* CuPd3Ca2As4 (P-4m2): r2SCAN meta-GGA size of the Cu NMR quadrupolar coupling C_Q 1.68 MHz, frequency of the uppermost Cu NQR line 0.838 MHz
* CuMoTiHf (F-43m): HSE06 hybrid DFT (remark: without LO-TO splitting) top zone-centre optical mode 237 cm-1
* CrPSe3 (Pnma): r2SCAN+rVV10 mean Bader effective charge Q_B of Cr 1.24 e, mean Bader effective charge Q_B of P 0.40 e, mean Bader effective charge Q_B of Se -0.55 e
* GaInSe3 (R3m): SevenNet-l3i5+D3(BJ) (machine-learned potential) average volume per atom 25.5 Å³/atom
* Al(001)/polar orthorhombic hafnia-structured HfO2(100): r2SCAN+rVV10 with HSE06 band edges φ_Bn 1.47 eV; vs lab value: Al on HfO2: Schottky barrier for electrons = 2.5 eV (film, internal photoemission)
* Sn2InMg9 (P4/mmm): r2SCAN meta-GGA stiffness coefficient c11 86.7 GPa, stiffness coefficient c12 28.0 GPa, stiffness coefficient c13 26.1 GPa, stiffness coefficient c33 90.7 GPa, stiffness coefficient c44 23.8 GPa, stiffness coefficient c66 24.5 GPa
* beta-GaS, Ga 2p photoelectron line, reference: gallium, in space group 64: r2SCAN meta-GGA binding energy with respect to the top of the valence band 1117.09 eV, XPS chemical shift 0.69 eV, ΔBE (initial-state contribution) -0.34 eV, final-state contribution to the CLS 1.04 eV
* NbO2 (P21/c), missing O atom, Wyckoff 4e, fractional coordinates (0.12, 0.73, 0.4), defect formation energy minimized over allowed chemical potentials: r2SCAN with HSE06 band edges (remark: further charges may be stable) formation energy (charge +2, Fermi level at VBM) 2.09 eV, formation energy (charge +1, Fermi level at VBM) 1.55 eV, formation energy (charge 0, Fermi level at VBM) 2.15 eV
* Ba2Ta2O7 (C2/m): r2SCAN meta-GGA electron effective mass 0.55 m_0
* SnY4Te2S (Imma): r2SCAN+rVV10 average Bader volume of Y 16.9 Å^3, average Bader volume of Sn 40.0 Å^3, average Bader volume of Te 40.4 Å^3, average Bader volume of S 30.1 Å^3
* YRbCs2Br6 (P21/c): r2SCAN+rVV10 average volume per atom 40.3 Å³/atom
* Ga4IrRhSr2 (Amm2): r2SCAN meta-GGA spectral width of the hyperbolic regime 0.00 eV, mean interband ε″ (800–2500 nm) 30